Computed values

| Crystal | Symmetry | Method | ρa(300 K) [uOhm cm] | c-axis resistivity at 300 K [uOhm cm] |
|---|---|---|---|---|
| Zn₂Rh₄MgSi | P4/mmm | r2SCAN | 4.4 | 4.9 |
| NbCuSi2 | P4/nmm | r2SCAN | 29 | 24 |
| AlCu₃Sr₂Ge₄ | P-4m2 | r2SCAN | 15 | 68 |